DFT results

We ran DFT-r2SCAN on the (10-10) surface of Co2Al2Si (P-3m1) (ending in half a plane of Si over CoAl) and found that its work function is 4.69 eV. When the LaNi4B (10-10) surface (#191) (terminated by La2Ni2 over NiB) is calculated with DFT-r2SCAN, the work function is 3.30 eV. When the Mg2Pd3Cu (11-20) surface (#164) (terminated by Mg2Pd3Cu over Mg2Pd3Cu) is calculated with DFT-r2SCAN, the work function is 4.22 eV. We ran DFT-r2SCAN on the Fe2NiPd (111) surface (#123) (terminated by Fe2NiPd over Fe2NiPd) and found that its work function is 4.76 eV. We ran DFT-r2SCAN on the Pd2Ga (112) surface (#62) and found that its work function is 4.62 eV. When the HfV2P (100) surface (#63) (8.3 Å thick film) is calculated with HISS, the work function is 3.29 eV. When the (201) surface of BaPt2As2 (P4/nmm) is calculated with DFT-r2SCAN, the work function is 3.95 eV. When the Ta3Cr3C (110) surface (#227) (terminated by a half layer of Cr over 2 Ta) is calculated with DFT-r2SCAN, the work function is 4.02 eV.